Simulation summary

inverse spinel NiFe2O4 (Imma) | r²SCAN+rVV10 (remark: the highest polar mode's) | TO phonon frequency at Γ 672 1/cm
rock-salt AgF | HSE | TO phonon frequency at Γ 158 1/cm [experimental value: zone-centre TO phonon = 5.1 THz, or 170 cm⁻¹ (NaCl structure)]